DFT results

r2SCAN meta-GGA run on BeZnP2 (Pca21) finished: unit cell volume (Z = 4) = 259.7 Å³